With DFT (r2SCAN), we obtain for SrCaO4 in C2 (-1.5% biaxial strain in the (001) plane) a lowest ω_opt(Γ) (< 0 if imaginary) of 133.4 cm⁻¹, an orientation-averaged phonon thermal conductivity at 300 K of 5.877 W/(m K) and an average lattice thermal conductivity of the isotopically pure crystal at 300 K of 5.897 W/(m K).
With MACE-MPA-0+D3(BJ) (machine-learned potential), we obtain for SrCd2TeO6 in R-3 a lowest ω_opt(Γ) (< 0 if imaginary) of 83.57 cm⁻¹.
Calculations on CsRbPtH4 in I-4m2 with PET-OMat-S (machine-learned potential) yield a lowest ω_opt(Γ) (< 0 if imaginary) of 56.91 cm⁻¹.
Calculations on ZrWSeTe3 in P3m1 with rVV10 yield a lowest ω_opt(Γ) (< 0 if imaginary) of 18.86 cm⁻¹.